Task: estimate the r2SCAN+D4 result for Be4 Bi3 Cs1 (P4/mmm).
Answer: volume of the unit cell 200.3 Å³, number of atoms in the cell 8 and volume per atom 25.04 Å³

Q: What does AM05 give for Cd4 S1 Se3 (P3m1)?
A: The volume of the unit cell is 222.5 Å³, the number of formula units Z is 1 and the volume per atom is 27.81 Å³.

Task: estimate the r2SCAN+U result for Ni5MnO6 (P3112).
Answer: volume of the unit cell 339.1 Å³, number of atoms in the cell 36 and volume per atom 9.420 Å³

Q: What does PET-OMat-S (machine-learned potential) give for Al1 B1 N2 (Pmc21)?
A: The volume of the unit cell is 65.47 Å³, the number of atoms in the cell is 8 and the volume per atom is 8.184 Å³.

Task: estimate the PBE result for SiCO4 (C2221).
Answer: volume of the unit cell 253.7 Å³ and number of atoms in the cell 24

Q: What does LDA give for wurtzite BeTe (P63mc)?
A: The volume of the unit cell is 85.68 Å³ and the number of formula units Z is 2.

Q: What does r²SCAN give for Ag2 Au1 F6 Ga1 (C2/m)?
A: The volume of the unit cell is 279.0 Å³ and the number of formula units Z is 2.

Q: What does PBEsol give for Ca4SbAsBr2 (I-4m2)?
A: The volume of the unit cell (16 atoms) is 459.0 Å³.

Task: estimate the r2SCAN+rVV10 result for B2 Na1 S6 Tl1 (P-1).
Answer: volume of the unit cell (Z = 2) 410.2 Å³

Task: estimate the PET-OMat-S (machine-learned potential) result for Co2 Zr1 (Fd-3m).
Answer: volume of the unit cell (Z = 8) 328.4 Å³ and volume per atom 13.69 Å³

Task: estimate the optB88-vdW result for Au1 Ga1 O2 (P63/mmc).
Answer: volume of the unit cell 99.19 Å³ and number of atoms in the cell 8

Q: What does PBEsol give for Al1 Ga1 In1 P3 (C2221)?
A: The volume of the unit cell (24 atoms) is 525.1 Å³ and the volume per atom is 21.88 Å³.

Task: estimate the MACE-MPA-0 (machine-learned potential) result for Nb16 Ta1 Ti1 (C2/m).
Answer: volume of the unit cell 655.5 Å³ and number of formula units Z 2

Task: estimate the PET-OMat-S (machine-learned potential) result for Hf2 Sn1 (P63/mmc).
Answer: volume of the unit cell (Z = 2) 130.1 Å³

Task: estimate the r2SCAN+U result for Rb3AgNi2Cl9 (P-3m1).
Answer: volume of the unit cell 363.2 Å³, number of formula units Z 1 and volume per atom 24.21 Å³

Q: What does PBE give for otavite (cadmium(II) carbonate)?
A: The volume of the unit cell (hexagonal axes) is 359.1 Å³ and the number of atoms in the cell is 30.

Task: estimate the r2SCAN+rVV10 result for Ag3AsSe4 (Pmn21).
Answer: volume of the unit cell (16 atoms) 394.2 Å³

Task: estimate the MACE-MPA-0 (machine-learned potential) result for Co3 Pt1 Si4 (R3).
Answer: volume of the unit cell (hexagonal axes) 280.9 Å³, number of atoms in the cell 24 and volume per atom 11.70 Å³

Task: estimate the PBEsol result for Ti2N2O (I4/mmm).
Answer: volume of the unit cell 139.2 Å³ and number of formula units Z 2

Q: What does MACE-MPA-0 (machine-learned potential) give for Ag1 O2 Rb5 S1 (P4/mmm)?
A: The volume of the unit cell (Z = 1) is 294.0 Å³.

Task: estimate the HSE06+D3 result for GeTe (germanium monotelluride) (P63mc).
Answer: volume of the unit cell 138.0 Å³, number of atoms in the cell 4 and volume per atom 34.51 Å³

Q: What does SOGGA give for Ag1 Hg2 Sc1 Se4 (I-42m)?
A: The volume of the unit cell is 439.5 Å³ and the number of formula units Z is 2.

Task: estimate the MACE-MPA-0 (machine-learned potential) result for Cu4Zn2SiGeS8 (Amm2).
Answer: volume of the unit cell 601.6 Å³ and number of atoms in the cell 32

Q: What does r2SCAN+SOC give for B8 Ca1 Nb2 Sr1 (Immm)?
A: The volume of the unit cell (24 atoms) is 260.2 Å³.